| Formula | Space group | Theory | Electronic specific-heat coefficient γ [mJ/(mol K²)] |
|---|---|---|---|
| Ru2Ir2CuAl3 | R-3m, No. 166 | PBEsol+DMFT | 16.864 |